Formula; Space group; Case; Method; Remark; Result
In1 Sb1 Sn1; R3m, rhombohedral; -; r2SCAN+rVV10; -; "reflectance at 450 nm 75 %; reflectance at 550 nm 73 %; reflectance at 633 nm 73 %; reflectance at 650 nm 74 %"
Ga7 Se10; R32, rhombohedral; hole-type charge carriers; HSE06; The holes are so heavy that they may hop rather than move in bands, which the calculation assumes; "maximum S²σ/τ at room temperature 4.6 ×10¹⁰ W/(m K² s); maximum S²σ/τ at 600 K 5.0 ×10¹⁰ W/(m K² s); maximum S²σ/τ at 900 K 7.0 ×10¹⁰ W/(m K² s)"